Simulation summary

compound & space group & method & result \\
\hline
Cu1 Na1 Se1 & P4/nmm & LDA & conventional cell volume 105.5 Å³; number of formula units Z 2 \\
AlSe & P63mc & r2SCAN+D3(BJ) & conventional cell volume (Z = 8) 398.9 Å³; volume per atom 24.93 Å³ \\